First-principles data

According to r²SCAN+rVV10, tetragonal GaGe2Bi (space group I-42d, no. 122) has a ρλ along the worst axis of 130 ×10⁻¹⁶ Ω m².
At the DFT (r2SCAN) level, monoclinic Pd8AgZn2 (space group C2/m, no. 12) shows a ρλ along the worst axis of 17.7 ×10⁻¹⁶ Ω m².
At the DFT (r2SCAN) level, Rh2Zn3Ga2 (space group C2/m) shows a ρλ along the worst axis of 27.6 ×10⁻¹⁶ Ω m².
At the DFT (r2SCAN) level, tetragonal TiMnRu2 (space group P4/mmm, no. 123) shows a ρλ along the worst axis of 12.8 ×10⁻¹⁶ Ω m² and a degree of transport spin polarisation of 12 %.
At the DFT (r2SCAN) level, orthorhombic YPdAu2 (space group Pmmn, no. 59) shows a ρλ along the worst axis of 21.2 ×10⁻¹⁶ Ω m².
At the DFT (r2SCAN) level, Y3Cu2Ga (space group P-3m1) shows a ρλ along the worst axis of 30.1 ×10⁻¹⁶ Ω m².
According to DFT (r2SCAN), orthorhombic ScPdAl2 (space group Cmcm, no. 63) has a ρλ along the worst axis of 24.8 ×10⁻¹⁶ Ω m².
At the DFT (r2SCAN) level, monoclinic Zr2RhAs (space group P2_1/m, no. 11) shows a ρλ along the worst axis of 20.0 ×10⁻¹⁶ Ω m².
At the DFT (r2SCAN) level, tetragonal La2ScIr3Ge4 (space group P-4m2, no. 115) shows a ρλ along the worst axis of 37.4 ×10⁻¹⁶ Ω m².
At the DFT (r2SCAN) level, trigonal ordered Ba0.5Ca0.5CuGa (space group P-3m1, no. 164) shows a ρλ along the worst axis of 63.1 ×10⁻¹⁶ Ω m².
According to DFT (r2SCAN), monoclinic Zn4Ga4Sn (space group C2/m, no. 12) has a ρλ along the worst axis of 12.4 ×10⁻¹⁶ Ω m².
According to DFT (r2SCAN), hexagonal GdNi2Ga3 (space group P6/mmm, no. 191) has a ρλ along the worst axis of 13.8 ×10⁻¹⁶ Ω m².
At the DFT (r2SCAN) level, Y2RuCuC (space group P4/mmm) shows a ρλ along the worst axis of 20.6 ×10⁻¹⁶ Ω m².
At the DFT (r2SCAN) level, Fe5Zn2Al (space group I4/mmm) shows a ρλ along the worst axis of 14.3 ×10⁻¹⁶ Ω m² and a degree of transport spin polarisation of 57 %.
At the DFT (r2SCAN) level, orthorhombic Ta6W5Fe (space group Immm, no. 71) shows a ρλ along the worst axis of 13.9 ×10⁻¹⁶ Ω m².
According to DFT (r2SCAN), monoclinic V4CrFe (space group C2/m, no. 12) has a ρλ along the worst axis of 17.9 ×10⁻¹⁶ Ω m².
At the DFT (r2SCAN) level, monoclinic CsSr(CO3)2 (space group C2/c, no. 15) shows a ρλ along the worst axis of 241 ×10⁻¹⁶ Ω m² and a degree of transport spin polarisation of -100 %.
At the DFT (r2SCAN) level, Ca4Zn3Al (space group R-3m) shows a ρλ along the worst axis of 11.5 ×10⁻¹⁶ Ω m².
At the DFT (r2SCAN) level, tetragonal Er2Mg3Ru (space group P4/mmm, no. 123) shows a ρλ along the worst axis of 17.0 ×10⁻¹⁶ Ω m².
According to DFT (r2SCAN), rhombohedral Y2Ru3Zn (space group R-3m, no. 166) has a ρλ along the worst axis of 16.8 ×10⁻¹⁶ Ω m² and a degree of transport spin polarisation of -21 %.
At the r²SCAN+rVV10 level, rhombohedral Pt3Au3Te8 (space group R-3m, no. 166) shows a ρλ along the worst axis of 32.9 ×10⁻¹⁶ Ω m².
At the DFT (r2SCAN) level, orthorhombic CeMnH5 (space group Cmcm, no. 63) shows a ρλ along the worst axis of 373 ×10⁻¹⁶ Ω m² and a degree of transport spin polarisation of 100 %.
According to DFT (r2SCAN), hexagonal Ir7Sn4B3 (space group P6_3/m, no. 176) has a ρλ along the worst axis of 34.8 ×10⁻¹⁶ Ω m².
At the DFT (r2SCAN) level, Pt2CuGe4 (space group R-3m) shows a ρλ along the worst axis of 16.8 ×10⁻¹⁶ Ω m².